{"formula": "SbAsP2Se6", "sg": "No. 1", "xc": "vdW-DF-cx", "exfoliation energy [meV/Å²]": 23.8}